Simulation summary

Task: estimate the r2SCAN meta-GGA result for NiHfS2 (space group P2_1/m).
Answer: magnetic moment 0.00 μB/formula unit

Task: estimate the r2SCAN meta-GGA result for LaOs2Si2 (space group I4/mmm).
Answer: magnetic moment 0.00 μB/formula unit

Q: What does r2SCAN meta-GGA give for Al6Ge5 (space group R-3c)?
A: The magnetic moment is 0.00 μB/formula unit.

Q: What does r2SCAN meta-GGA give for Pd3S4 (space group Fd-3m)?
A: The magnetic moment is 0.00 μB/formula unit.

Q: What does r2SCAN meta-GGA give for ZrBeSi (space group P-6m2)?
A: The magnetic moment is 0.00 μB/formula unit.

Task: estimate the r2SCAN meta-GGA result for TlLaGeS4 (space group P21).
Answer: magnetic moment 0.00 μB/formula unit

Task: estimate the r2SCAN meta-GGA result for BaSr2Zn4 (space group Immm).
Answer: magnetic moment 0.00 μB/formula unit

Q: What does PBEsol+SOC give for Y2PdMn3Ga4 (space group P-4m2) (remark: another spin order may be lower)?
A: The magnetic moment is 10.04 μB/formula unit.

Task: estimate the r2SCAN+U result for Sr2FeAlO5 (space group P1).
Answer: magnetic moment 0.00 μB/formula unit

Q: What does r2SCAN meta-GGA give for manganese tetraboride (space group Immm) (remark: other calculations of this phase find no net moment)?
A: The magnetic moment is 0.64 μB/formula unit.

Q: What does r2SCAN meta-GGA give for Pr6Pd13Cd4 (space group Im-3m) (remark: 4f moments left out)?
A: The magnetic moment is 0.00 μB/formula unit.

Task: estimate the DFT-LDA result for BaCo6As2 (space group P4/mmm) (remark: another spin order may be lower).
Answer: magnetic moment 5.96 μB/formula unit

Task: estimate the SCAN+rVV10 result for WVS3Se (space group P3m1) (remark: another spin order may be lower).
Answer: magnetic moment 0.93 μB/formula unit

Q: What does r2SCAN meta-GGA give for Ca4Ag3Zn (space group Pmm2)?
A: The magnetic moment is 0.00 μB/formula unit.

Task: estimate the r2SCAN meta-GGA result for NbNiAl (space group Imma).
Answer: magnetic moment 0.00 μB/formula unit

Task: estimate the r2SCAN meta-GGA result for NaBeBN2 (space group Ima2).
Answer: magnetic moment 0.00 μB/formula unit

Q: What does DFT-LDA give for TiOHCl (space group Pmm2) (remark: another spin order may be lower)?
A: The magnetic moment is 0.96 μB/formula unit.

Task: estimate the r2SCANh result for Zn7AuTa16O48 (space group C2/m) (remark: the magnetic order is undecided).
Answer: magnetic moment 1.00 μB/formula unit

Task: estimate the rev-vdW-DF2 result for copper(II) hexafluorozirconate (space group I4/m) (remark: other calculations of this phase find no net moment).
Answer: magnetic moment 1.00 μB/formula unit

Q: What does r2SCAN meta-GGA give for LaVN3 (space group P1)?
A: The magnetic moment is 0.00 μB/formula unit.

Q: What does GGA-PBEsol give for MnCo2Ni (space group Pmm2) (remark: another spin order may be lower)?
A: The magnetic moment is 5.48 μB/formula unit.

Q: What does r2SCAN meta-GGA give for Sr2CaWO6 (space group R3m)?
A: The magnetic moment is 0.00 μB/formula unit.

Q: What does r2SCANh give for zinc metagermanate ilmenite?
A: The magnetic moment is 0.00 μB/formula unit.

Q: What does r2SCAN meta-GGA give for Cu24AsSe11 (space group P1)?
A: The magnetic moment is 0.00 μB/formula unit.

Q: What does r2SCAN meta-GGA give for Ac2NiPd (space group Amm2)?
A: The magnetic moment is 0.00 μB/formula unit.

Task: estimate the r2SCAN meta-GGA result for CuGa2Ge2P5 (space group C2).
Answer: magnetic moment 0.00 μB/formula unit

Q: What does r2SCAN+rVV10 give for In4Se3S (space group P6_3mc)?
A: The magnetic moment is 0.00 μB/formula unit.

Q: What does HSE06+D3 give for Cd(OH)Br (space group P63mc)?
A: The magnetic moment is 0.00 μB/formula unit.

Q: What does r2SCAN+rVV10 give for La2BiTe5 (space group Amm2)?
A: The magnetic moment is 0.00 μB/formula unit.

Q: What does r2SCAN meta-GGA give for Sc2Pd (space group Fd-3m)?
A: The magnetic moment is 0.00 μB/formula unit.

Q: What does r2SCAN meta-GGA give for KNaGeO3 (space group Pna21)?
A: The magnetic moment is 0.00 μB/formula unit.

Q: What does GGA-PBEsol give for MnNi6In (space group P4/mmm)?
A: The magnetic moment is 5.06 μB/formula unit.